CsK3ZnBi2 (P63/mmc) by r²SCAN+rVV10 → energy separation ΔE to the next valence band 0.00 eV
Fe3GaB (C2/m) by r2SCAN → mean Bader basin volume V_Bader of Fe 10.9 Å3, mean Bader basin volume V_Bader of Ga 14.4 Å3, mean Bader basin volume V_Bader of B 7.9 Å3
La3N2S (P-3m1) by r2SCAN → lanthanum 5d occupation number per atom 1.5, La 5d-band center vs. E_F (occupied states) -2.81 eV, lanthanum 4f occupation number per atom 0.2, La 4f-band center vs. E_F (occupied states) -2.66 eV, nitrogen 2p occupation number per atom 4.0, N 2p-band center vs. E_F (occupied states) -2.68 eV
Li2CeBr6 (P-31c) by r²SCAN+rVV10 shifted to the HSE06 gap → calculated absorption onset relative to the band gap 0.19 eV, threshold energy for direct absorption of 10 per micrometer 2.91 eV, optical absorption coefficient for vertical transitions at a wavelength of 589 nm 0.00 per μm, limiting efficiency of a 0.5-micrometre-thick solar cell based on the direct absorption spectrum 6.9 %
Co8RhS8 (Fm-3m), dilute Ir solute by r2SCAN (remark: it replaces Rh; with a chemical potential of -0.14 eV for the replaced atom) → solution enthalpy referenced to the pure solute element 0.29 eV
amorphous GeO2, Ni atom occupying a Ge site by HSE06 (remark: this method failed its lab check; a learned potential made the glass) → standard deviation over sites of the +1/0 transition level above the valence band edge 0.48 eV, standard deviation over sites of the 0/-1 transition level above the valence band edge 0.22 eV, standard deviation over sites of the -1/-2 transition level above the valence band edge 0.20 eV, standard deviation over sites of the +1/-1 transition level above the valence band edge 0.27 eV
La4PdAgAu2 (R-3m) by r2SCAN → shear modulus 15.0 GPa, Young's modulus (Y) 41.8 GPa, Poisson's ratio ν 0.40, calculated density 9.12 g/cc, bulk modulus 67.6 GPa, universal anisotropy index (5G_V/G_R + K_V/K_R − 6) 0.25
HfZrTiPd4As4 (Pm) by r2SCAN → mean Bader effective charge Q_B of Hf 1.73 e, mean Bader effective charge Q_B of Zr 1.66 e, mean Bader effective charge Q_B of Ti 1.51 e, mean Bader effective charge Q_B of Pd -0.44 e, mean Bader effective charge Q_B of As -0.78 e
CaLa5P6 (C2/m) by r²SCAN+rVV10 → real part ε_1 of the complex permittivity for 633 nm light 5.5, imaginary dielectric function ε_2(633 nm) 6.3
K4Pa3SnO12 (Im-3m) by r2SCAN → density of states at the Fermi energy 0.71 per eV per atom
KLi6ZrO6 (R-3m) by r2SCAN → 4d-projected local density of states at the Fermi level per eV per zirconium atom 0.027, 2p-projected local density of states at the Fermi level per eV per oxygen atom 0.98
HfTiAuIn (P4mm) by r2SCAN → magnetisation μ_0M 0.14 T, Fermi-level spin polarization 31 %
amorphous Y12.3O62.8Al10.8Si14.1 by r²SCAN+rVV10 (remark: a learned potential made the glass) → c_v (harmonic, 100 K) 0.224 J g⁻¹ K⁻¹, c_v (harmonic, 150 K) 0.349 J g⁻¹ K⁻¹, c_v (harmonic, 200 K) 0.450 J g⁻¹ K⁻¹, c_v (harmonic, 250 K) 0.532 J g⁻¹ K⁻¹, c_v (harmonic, 300 K) 0.596 J g⁻¹ K⁻¹, c_v (harmonic, 400 K) 0.688 J g⁻¹ K⁻¹
LiMgPd4Sn2 (R-3m) by r2SCAN → atomic volume 16 Å³/atom
MoSn2 (P6222), (10-11) slab, terminated by Sn over Sn and MoSn by r2SCAN → mean tensile surface stress (τ_11 + τ_22)/2 1.3 N/m
La4Cu5Sb8 (P4mm) by r2SCAN → density of states at the Fermi energy 0.20 per eV per atom